Computed values

At the WC level, rhombohedral Pb4SnS2Se3 (R-3m) (remark: doubtful: the gap is so narrow that the bands may be crossed or inverted) shows a calculated band gap Eg of 0.10 eV. At the HSE level, orthorhombic Ac2(CN2)NI (Cmmm) shows a calculated band gap Eg of 2.37 eV. At the HSE level, CsPS2 (R-3m) shows a calculated band gap Eg of 1.06 eV. According to DD-RSH-CAM, cubic Ca3PbO5 (P-43m) has a calculated band gap Eg of 2.07 eV. At the r²SCAN level, monoclinic Y2Ag3BiSe6 (C2/m) shows a calculated band gap Eg of 1.27 eV. According to r2SCAN+rVV10, HfZrS2Te2 (P-3m1) (+0.5% biaxial strain in the (0001) plane) has a calculated band gap Eg of 0.00 eV. At the LDA (VWN) level, CdI2-type HfSe2 (-2.4% (0001) biaxial strain) shows a calculated band gap Eg of 0.00 eV. Experimentally, unstrained HfSe2 (CdI2 type, P-3m1) has a band gap of 1.13 eV (indirect, optical absorption). At the evGW0@PBEsol level, monoclinic Tl5Br4I (C2/m) (+3% (001) biaxial strain) shows a calculated band gap Eg of 3.10 eV.